r²SCAN+D3(BJ) predicts that carbon disulphide (CS2) [No. 33] (at 1.5 gigapascals) has a density ρ of 1.852 g/cc, a mean distance to the closest neighbouring atom of 1.550 Å and a minimum distance from C to any other atom of 1.549 Å. Measurements on CS2 (Cmce) at ambient pressure find a density of 1.554 g/cm³. r²SCAN+rVV10 predicts that non-crystalline 18ZnO·5GeO2·77TeO2 (remark: a learned potential made the glass) has a density ρ of 5.45 g/cc. r2SCAN predicts that CdTiNb2O8 [No. 3] has a density ρ of 5.58 g/cc, a ΔE vs. competing phases of 38 meV atom⁻¹ and an atomisation energy per atom of 6.19 eV per atom. r2SCAN gives Mn2AlGe2 [No. 8] a density ρ of 6.17 g/cc, a ΔE vs. competing phases of 77 meV atom⁻¹, an atomisation energy per atom of 3.68 eV per atom and a DOS(EF) of 0.34 per eV per atom. r2SCAN gives SmRhIn [No. 189] a density ρ of 9.35 g/cc, a ΔE vs. competing phases of 6 meV atom⁻¹ and a DOS(EF) of 0.65 per eV per atom. r²SCAN+rVV10 gives CoSb3C8N8H20F24 [No. 1] a density ρ of 2.77 g/cc, a ΔE vs. competing phases of 219 meV atom⁻¹ and an atomisation energy per atom of 4.02 eV per atom. r2SCAN predicts that amorphous Co48Fe30P22 (remark: a learned potential made the glass) has a density ρ of 7.65 g/cc. r2SCAN gives Ta3Nb2Rh [No. 123] a density ρ of 13.34 g/cc, a mean distance to the closest neighbouring atom of 2.810 Å, a unit cell dimension a of 3.262 Å, a cell length c of 9.725 Å and an average nearest-neighbor distance at the 14-coordinate Rh site of 2.982 Å. r²SCAN+rVV10 gives Ba5BeB2N6 [No. 123] a density ρ of 4.87 g/cc, a ΔE vs. competing phases of 21 meV atom⁻¹ and an atomisation energy per atom of 5.16 eV per atom. r²SCAN+rVV10 gives AgMg2InS4 [Cm] a density ρ of 3.57 g/cc, a ΔE vs. competing phases of 50 meV atom⁻¹ and an atomisation energy per atom of 3.79 eV per atom. r²SCAN+U+rVV10 gives nickel(II) tungstate (NiWO4) [No. 7] a density ρ of 7.78 g/cc. r2SCAN gives aluminum tetraoxycarbide (Al4CO4) [No. 36] a density ρ of 2.74 g/cc, a ΔE vs. competing phases of -2 meV atom⁻¹ and an atomisation energy per atom of 6.21 eV per atom. r²SCAN+rVV10 gives HgSc2Se2S2 [P-3m1] a density ρ of 4.83 g/cc and an atomisation energy per atom of 4.40 eV per atom. optB86b-vdW predicts that As2TeSeS [No. 14] has a density ρ of 4.92 g/cc and a ΔE vs. competing phases of 27 meV atom⁻¹. PBEsol predicts that MgSi10C10 [P3m1] has a density ρ of 3.19 g/cc and a ΔE vs. competing phases of 25 meV atom⁻¹. r2SCAN gives Mg2NbN3 [No. 15] a density ρ of 4.144 g/cc, a mean distance to the closest neighbouring atom of 2.007 Å, a unit cell dimension a of 9.485 Å, a b-axis lattice constant of 6.153 Å, a cell length c of 5.701 Å and an interaxial angle β in the conventional cell of 117.8 degrees. r2SCAN gives Y2Te4O11 [No. 15] a density ρ of 5.80 g/cc, a ΔE vs. competing phases of -12 meV atom⁻¹ and an atomisation energy per atom of 4.85 eV per atom. r2SCAN gives C15 ZrCo2 [No. 227] a density ρ of 8.29 g/cc, a ΔE vs. competing phases of 34 meV atom⁻¹, an atomisation energy per atom of 5.26 eV per atom and a DOS(EF) of 0.63 per eV per atom. In experiments on it, the density is 8.46 g/cm³. r²SCAN+rVV10 gives amorphous Al67Si21Ca12 oxynitride with 24% N (remark: a learned potential made the glass) a density ρ of 3.002 g/cc, a tensile modulus of 142.314 GPa, an avg. CN of cations of 4.536, an average bond distance of 1.905 Å and a formation energy per atom of -2.694 eV per atom. r²SCAN+rVV10 predicts that ordered GeTe0.75S0.25 [No. 31] has a density ρ of 5.68 g/cc, a ΔE vs. competing phases of 73 meV atom⁻¹ and an atomisation energy per atom of 3.39 eV per atom. r2SCAN gives BiGeTe3 [No. 148] a density ρ of 6.16 g/cc, a ΔE vs. competing phases of -38 meV atom⁻¹ and an atomisation energy per atom of 2.80 eV per atom. r²SCAN+rVV10 gives non-crystalline 58.2SnO2·21.3Al2O3·20.6Ga2O3 (remark: a learned potential made the glass) a density ρ of 5.388 g/cc, a tensile modulus of 136.840 GPa, an avg. CN of cations of 5.202, an average bond distance of 1.960 Å and a formation energy per atom of -2.211 eV per atom. r2SCAN predicts that Ni5Al6 [No. 164] has a density ρ of 5.47 g/cc, a ΔE vs. competing phases of 18 meV atom⁻¹, an atomisation energy per atom of 4.72 eV per atom and a DOS(EF) of 0.41 per eV per atom. r²SCAN+rVV10 predicts that non-crystalline 79HfO2·21TiO2 (remark: a learned potential made the glass) has a density ρ of 8.38 g/cc.